crystal, space group, case, method, remark, result
Ag₂SrGeSe₂S₂, #5, mobile electrons, r²SCAN+SOC, "The undoped crystal's own electrons and holes change the coefficient by 10 μV/K or more up to 10¹⁸ per cm³ at 900 K, and the second set's often at heavier doping and lower temperature too. Those values hang on the gap, and on giving electrons and holes the same relaxation time. r2SCAN usually makes a gap too narrow. HSE06 gives these bands a gap of 1.09 eV", Seebeck coefficient at 300 K and a carrier concentration of 1e+18 cm⁻³ -350 uV/K; Seebeck coefficient at 300 K and a carrier concentration of 1e+19 cm⁻³ -182 uV/K; Seebeck coefficient at 300 K and a carrier concentration of 1e+20 cm⁻³ -75 uV/K; Seebeck coefficient at 300 K and a carrier concentration of 1e+21 cm⁻³ -38 uV/K
Zn₃O₉S₂, #63, mobile electrons, HSE06+SOC, -, Seebeck coefficient at 300 K and a carrier concentration of 1e+18 cm⁻³ -392 uV/K; Seebeck coefficient at 300 K and a carrier concentration of 1e+19 cm⁻³ -202 uV/K; Seebeck coefficient at 300 K and a carrier concentration of 1e+20 cm⁻³ -63 uV/K
rock-salt RbF, #225, mobile electrons, HSE06+SOC, -, Seebeck coefficient at 300 K and a carrier concentration of 1e+18 cm⁻³ -398 uV/K; Seebeck coefficient at 300 K and a carrier concentration of 1e+19 cm⁻³ -208 uV/K; Seebeck coefficient at 300 K and a carrier concentration of 1e+20 cm⁻³ -65 uV/K
AuTe₂I, #51, free holes, r²SCAN+SOC, "The undoped crystal's own electrons and holes change the coefficient by 10 μV/K or more up to 10²⁰ per cm³ at 300 K, up to 10²⁰ at 600 K and up to 10²⁰ at 900 K, and the second set's often at heavier doping and lower temperature too. Those values hang on the overlap, and on giving electrons and holes the same relaxation time. r2SCAN can close a real gap. HSE06 gives these bands no gap", Seebeck coefficient at 300 K and a carrier concentration of 1e+18 cm⁻³ 1 uV/K; Seebeck coefficient at 300 K and a carrier concentration of 1e+21 cm⁻³ 21 uV/K